First-principles data

compound & space group & theory & remark & result \\
\hline
fcc Au & - & MACE-MPA-0 (machine-learned potential) & - & unit cell volume 72.33 Å³; number of atoms in the cell 4; volume per atom 18.08 Å³ \\
Fe4 Hf1 Zn8 & I4/mmm & r2SCAN & - & conventional cell volume (26 atoms) 364.0 Å³ \\
Ti1 W4 & R$\bar{3}$m & LDA & - & volume of the conventional unit cell (hexagonal axes) 228.7 Å³; number of formula units Z 3; volume per atom 15.24 Å³ \\
Au3 Bi2 Pd2 Si3 & P2/m & PET-OMat-S (machine-learned potential) & doubtful: it relaxed to a cell whose proportions differ from the given one's by over 8% & unit cell volume 200.0 Å³; number of atoms in the cell 10 \\
InGaO3 & R3c & PBEsol & - & unit cell volume (hexagonal axes, 30 atoms) 331.8 Å³ \\
Al2 As1 Ga4 Sb5 & P3m1 & PBEsol & - & volume of the unit cell (Z = 1) 333.4 Å³; volume per atom 27.79 Å³ \\
GeZnO2 & P3m1 & SevenNet-l3i5 (machine-learned potential) & doubtful: it relaxed to a cell whose proportions differ from the given one's by over 8% & cell volume V 59.62 Å³; number of atoms in the cell 4 \\
ordered Cd$_{0.5}$Zn$_{0.5}$Te & R3m & Stillinger-Weber (force field) & - & conventional cell volume (hexagonal axes, 12 atoms) 372.2 Å³ \\